Simulation summary

Ca2SnO4 in Pbam, #55, antisite Ca on the Sn sublattice, under the most favorable growth conditions for the defect / r²SCAN with HSE06 band edges / formation energy with Fermi level in mid gap 1.85 eV
C11H10O3 in P21, #4, C vacancy, 2a site (0.01, 0.0, 0.07), in equilibrium with the host's decomposition products / r²SCAN+rVV10 with HSE06 band edges (remark: Its formation energy is below zero at every Fermi level, so either the crystal takes up this defect in bulk, or a competing phase that would limit it isn't listed) / formation energy with Fermi level in mid gap -0.42 eV
ordered In1.5Al0.5O3 in R-3, #148, Co at the In position, under the most favorable growth conditions for the defect / r²SCAN with HSE06 band edges (remark: further charges may be stable) / formation energy with Fermi level in mid gap 1.09 eV
K2TeO3 in P-3, #147, N at the O position, under the most favorable growth conditions for the defect / r²SCAN with HSE06 band edges / formation energy with Fermi level in mid gap 3.88 eV
LiAsF6 in R-3, #148, Ge at the As position, under the most favorable growth conditions for the defect / r²SCAN with HSE06 band edges (remark: further charges may be stable) / formation energy with Fermi level in mid gap 0.05 eV
Ag2CdSiSe3S in Cm, #8, F at the S position, under the most favorable growth conditions for the defect / r²SCAN+rVV10 with HSE06 band edges (remark: further charges may be stable) / formation energy with Fermi level in mid gap 1.29 eV
BaLa2ZnS5 in I4/mcm, #140, Al at the Zn position, under the most favorable growth conditions for the defect / r²SCAN with HSE06 band edges / formation energy with Fermi level in mid gap -0.79 eV
Sr2Zn2As3 in C2/m, #12, As vacancy, 4i site, fractional coordinates 0.43, 0, 0.38, growth regime where this defect forms most readily / r²SCAN with HSE06 band edges / formation energy with Fermi level in mid gap 1.25 eV
ordered CdSe0.2S0.8 in R3m, #160, F at the S position, Wyckoff 3a (0, 0, 0.25), at the chemical potential limit that most favors the defect / r²SCAN+rVV10 with HSE06 band edges (remark: further charges may be stable) / formation energy with Fermi level in mid gap 0.63 eV
AgAl3As2Se2 in P-4m2, #115, antisite Se on the Al sublattice, defect at 1d (0, 0, 0.5), synthesis conditions under which it forms most readily / r²SCAN with HSE06 band edges / formation energy with Fermi level in mid gap 3.03 eV
orthorhombic perovskite CaZrS3, Ca vacancy, under the most favorable growth conditions for the defect / r²SCAN with HSE06 band edges (remark: further charges may be stable) / formation energy with Fermi level in mid gap 1.54 eV
HgCd2S3 in Cmc21, #36, Cd interstitial, under the most favorable growth conditions for the defect / r²SCAN+rVV10 with HSE06 band edges (remark: further charges may be stable) / formation energy with Fermi level in mid gap 1.02 eV
CdZn4Te4S in Imm2, #44, antisite Cd on the Zn sublattice, defect at 4d (0, 0.2, 0.05), synthesis conditions under which it forms most readily / r²SCAN+rVV10 with HSE06 band edges / formation energy with Fermi level in mid gap 0.13 eV
Zr3O3N2 in Cmcm, #63, F at the O position, Wyckoff position 8f (0, 0.04, 0.12), at the chemical potential limit most favorable to the defect / r²SCAN with HSE06 band edges (remark: further charges may be stable) / formation energy with Fermi level in mid gap -0.30 eV
Sr3CaO4 in Cmmm, Li on Ca's site, in the growth that favours it most / r²SCAN with HSE06 band edges / formation energy with Fermi level in mid gap 0.21 eV
ordered AlSb0.5As0.5 in P-4m2, #115, Sm at the Al position, under the most favorable growth conditions for the defect / r²SCAN+rVV10 with HSE06 band edges / formation energy with Fermi level in mid gap 2.26 eV